HSE06 predicts that Pd2RhNi7 in C2 (remark: doubtful: the cells may be in different spin or electronic states, so their differences needn't come from the stated change) has a mixing energy relative to Rh4Pd and Ni4Pd in the Immm structure of -45.67 meV atom⁻¹.